According to DFT (r2SCAN), NbRhAs2 [Pnma] has a lightness in the CIE L*a*b* color space of 75, an a* coordinate in CIELAB color space of -1, a CIELAB b* of 0.00 and a C* value in CIELAB color space of 1. At the r2SCAN+rVV10 with HSE06 band edges level, P6/mmm SrPd5(0001) on R-3c LaAlO3(0001) (remark: this method failed a lab check: a barrier's change between two metals on one substrate) shows a barrier height ΦBn of 2.16 eV and a barrier height ΦBp of 3.09 eV.